DFT results

## hcp Al (No. 194)
PET-MAD-S 1.6 (machine-learned potential) results
cell volume: 32.02 Å³
number of atoms in the cell: 2

## Hf2Fe4InAs (R-3m)
SCAN results
cell volume (hexagonal axes, Z = 3): 326.6 Å³
volume per atom: 13.61 Å³

## trigonal Al3Co2 (No. 164)
TM results
cell volume (5 atoms): 66.23 Å³
volume per atom: 13.25 Å³

## monoclinic SrP2TeO8 (No. 14)
r2SCAN results
cell volume (48 atoms): 635.5 Å³

## Ca4Cu8GaGeAs6 (I-42m)
HSE03 results
cell volume (Z = 2): 710.4 Å³

## trigonal HfZrO (No. 157)
r2SCAN results
cell volume (9 atoms): 140.1 Å³

## rhombohedral Rb2KCu3P2 (No. 166)
HSE06 results
cell volume (hexagonal axes): 618.5 Å³
number of formula units Z: 3
volume per atom: 25.77 Å³

## tetragonal Fe2Pd2Pt (No. 139)
r2SCAN results
cell volume (10 atoms): 140.4 Å³
volume per atom: 14.04 Å³

## monoclinic TaGeSi (No. 15)
r2SCAN results
cell volume: 184.9 Å³
number of formula units Z: 4

## CV2 (P-3m1)
PET-MAD-S 1.6 (machine-learned potential) results
cell volume: 32.25 Å³
number of formula units Z: 1

## Al5BN5P (Cm)
PBEsol results
cell volume (Z = 2): 262.5 Å³
volume per atom: 10.94 Å³

## half-Heusler MgAuSn (F-43m)
r2SCAN results
cell volume (12 atoms): 266.6 Å³

## cubic Be4CoAl (No. 216)
r2SCAN results
cell volume (24 atoms): 209.2 Å³
volume per atom: 8.716 Å³

## tetragonal Ir2Mo2Si3Ge (No. 99)
HSE06 results
cell volume: 109.0 Å³
number of formula units Z: 1
volume per atom: 13.62 Å³

## orthorhombic Ga2BP3 (No. 44)
PET-MAD-S 1.6 (machine-learned potential) results
cell volume (12 atoms): 203.7 Å³
volume per atom: 16.98 Å³

## orthorhombic KTe (No. 55)
MS0 results
cell volume: 295.0 Å³
number of atoms in the cell: 8
volume per atom: 36.87 Å³